DFT-r2SCAN run on KNiPu2S4 [Cmcm] finished: mean net atomic charge of K from Bader analysis = 0.83 e, mean net atomic charge of Ni from Bader analysis = 0.45 e, mean net atomic charge of Pu from Bader analysis = 1.76 e, mean net atomic charge of S from Bader analysis = -1.20 e
DFT-r2SCAN run on rock-salt ScO finished: mean net atomic charge of Sc from Bader analysis = 1.61 e, mean net atomic charge of O from Bader analysis = -1.61 e
r2SCAN+rVV10 run on Ba6AuP3 [P21/m] finished: mean net atomic charge of Ba from Bader analysis = 1.22 e, mean net atomic charge of Au from Bader analysis = -1.56 e, mean net atomic charge of P from Bader analysis = -1.92 e
DFT-r2SCAN run on SrAg5In2 [Immm] finished: mean net atomic charge of Sr from Bader analysis = 1.42 e, mean net atomic charge of Ag from Bader analysis = -0.34 e, mean net atomic charge of In from Bader analysis = 0.15 e
DFT-r2SCAN run on BaLaPt2 [R-3m] finished: mean net atomic charge of Ba from Bader analysis = 1.24 e, mean net atomic charge of La from Bader analysis = 1.60 e, mean net atomic charge of Pt from Bader analysis = -1.42 e
DFT-r2SCAN run on LaPd4GaAl2 [R-3m] finished: mean net atomic charge of La from Bader analysis = 1.58 e, mean net atomic charge of Pd from Bader analysis = -1.35 e, mean net atomic charge of Ga from Bader analysis = 0.58 e, mean net atomic charge of Al from Bader analysis = 1.62 e
DFT-r2SCAN run on Sb2O5 [Cmmm] finished: mean net atomic charge of Sb from Bader analysis = 3.23 e, mean net atomic charge of O from Bader analysis = -1.29 e
DFT-r2SCAN run on Co3Ir5 [Cmmm] finished: mean net atomic charge of Co from Bader analysis = 0.53 e, mean net atomic charge of Ir from Bader analysis = -0.32 e
DFT-r2SCAN run on HfNb2Pd9 [I4/mmm] finished: mean net atomic charge of Hf from Bader analysis = 1.83 e, mean net atomic charge of Nb from Bader analysis = 1.50 e, mean net atomic charge of Pd from Bader analysis = -0.54 e
DFT-r2SCAN run on Ca2Au7Ga2 [C2/m] finished: mean net atomic charge of Ca from Bader analysis = 1.48 e, mean net atomic charge of Au from Bader analysis = -0.58 e, mean net atomic charge of Ga from Bader analysis = 0.56 e
DFT-r2SCAN run on Ca2NiPdN [P4/mmm] finished: mean net atomic charge of Ca from Bader analysis = 1.39 e, mean net atomic charge of Ni from Bader analysis = 0.09 e, mean net atomic charge of Pd from Bader analysis = -1.36 e, mean net atomic charge of N from Bader analysis = -1.50 e
DFT-r2SCAN run on RuAgAs [P4/nmm] finished: mean net atomic charge of Ru from Bader analysis = -0.08 e, mean net atomic charge of Ag from Bader analysis = 0.21 e, mean net atomic charge of As from Bader analysis = -0.14 e
r2SCAN+U+rVV10 run on SrCoCl4 [I41/a] finished: mean net atomic charge of Sr from Bader analysis = 1.65 e, mean net atomic charge of Co from Bader analysis = 1.27 e, mean net atomic charge of Cl from Bader analysis = -0.73 e
DFT-r2SCAN run on Ca3Au8Si3 [C2/m] finished: mean net atomic charge of Ca from Bader analysis = 1.46 e, mean net atomic charge of Au from Bader analysis = -0.78 e, mean net atomic charge of Si from Bader analysis = 0.64 e
DFT-r2SCAN run on MnIr3 [Pmm2] finished: mean net atomic charge of Mn from Bader analysis = 0.93 e, mean net atomic charge of Ir from Bader analysis = -0.31 e
DFT-r2SCAN run on Li2AgAsO4 [I-42m] finished: mean net atomic charge of Li from Bader analysis = 0.90 e, mean net atomic charge of Ag from Bader analysis = 0.64 e, mean net atomic charge of As from Bader analysis = 2.78 e, mean net atomic charge of O from Bader analysis = -1.31 e
DFT-r2SCAN run on La3Co2In3 [C2/m] finished: mean net atomic charge of La from Bader analysis = 1.17 e, mean net atomic charge of Co from Bader analysis = -0.80 e, mean net atomic charge of In from Bader analysis = -0.64 e
DFT-r2SCAN run on YMgNi2 [Amm2] finished: mean net atomic charge of Y from Bader analysis = 1.54 e, mean net atomic charge of Mg from Bader analysis = 1.47 e, mean net atomic charge of Ni from Bader analysis = -1.51 e
DFT-r2SCAN run on CoPt3 [Imm2] finished: mean net atomic charge of Co from Bader analysis = 0.68 e, mean net atomic charge of Pt from Bader analysis = -0.23 e
DFT-r2SCAN run on Zr5Si [Cmmm] finished: mean net atomic charge of Zr from Bader analysis = 0.37 e, mean net atomic charge of Si from Bader analysis = -1.84 e
DFT-r2SCAN run on Y4GaSnN [Cmcm] finished: mean net atomic charge of Y from Bader analysis = 1.63 e, mean net atomic charge of Ga from Bader analysis = -2.27 e, mean net atomic charge of Sn from Bader analysis = -2.24 e, mean net atomic charge of N from Bader analysis = -2.01 e
r2SCAN+rVV10 run on C9H10ClCuNO3P [P-1] finished: mean net atomic charge of Cl from Bader analysis = -0.67 e
DFT-r2SCAN run on Mg2Pd3Zn2 [Cmmm] finished: mean net atomic charge of Mg from Bader analysis = 1.58 e, mean net atomic charge of Pd from Bader analysis = -1.22 e, mean net atomic charge of Zn from Bader analysis = 0.25 e
DFT-r2SCAN run on BaMgRu2O8 [P-3] finished: mean net atomic charge of Ba from Bader analysis = 1.68 e, mean net atomic charge of Mg from Bader analysis = 1.77 e, mean net atomic charge of Ru from Bader analysis = 2.12 e, mean net atomic charge of O from Bader analysis = -0.96 e